Calculated properties

With PET-OMAD-S (machine-learned potential), we obtain for Hf₃NbC₄ in Pm-3m, no. 221 a cell volume V (8 atoms) of 95.08 Å³ and a volume per atom of 11.88 Å³.

With MACE-MPA-0 (machine-learned potential), we obtain for NbZr₂O₆ in P-3m1, no. 164 a cell volume V (9 atoms) of 100.1 Å³.

Calculations on Ti2SiTe2 in R-3m with r2SCAN+rVV10 yield a cell volume V (hexagonal axes) of 336.4 Å³ and a number of atoms in the cell of 15.

Calculations on CsMn₂AsS in Cmcm, no. 63 with r2SCAN+rVV10 yield a cell volume V (20 atoms) of 500.0 Å³ and a volume per atom of 25.00 Å³.

Calculations on YbGaAl in P63mc with BEEF-vdW yield a cell volume V of 127.3 Å³ and a number of formula units Z of 2.

With MACE-MPA-0 (machine-learned potential), we obtain for SnSiO₄ in I4₁md, no. 109 a cell volume V (24 atoms) of 247.6 Å³.

With MACE-MPA-0 (machine-learned potential), we obtain for eta-AuSn₄ in Ccce, no. 68 a cell volume V (20 atoms) of 524.1 Å³ and a volume per atom of 26.20 Å³.

Calculations on GeSi7 in P-4m2 with Tersoff (force field) yield a cell volume V of 162.7 Å³ and a number of formula units Z of 1.

With LDA, we obtain for Y₂GaP₃ in P-6m2, no. 187 a cell volume V (Z = 1) of 121.0 Å³.

With r2SCAN, we obtain for Ir₂NiCuAl₆ in Amm2, no. 38 a cell volume V (Z = 2) of 270.4 Å³ and a volume per atom of 13.52 Å³.

Calculations on TaNbRu₂ in P4/mmm, no. 123 with LDA yield a cell volume V (4 atoms) of 61.29 Å³ and a volume per atom of 15.32 Å³.

With PBEsol, we obtain for PbSc₂ZrO₆ in I-42m, no. 121 a cell volume V (20 atoms) of 247.5 Å³.